{"compound": "GaO2H (100)/BaHCl (001) stack", "method": "r²SCAN+rVV10", "ideal work of separation [J m-2]": 0.631, "shortest nearest-neighbor distance across the interface [Å]": 2.67, "interface dipole barrier [eV]": 0.0932}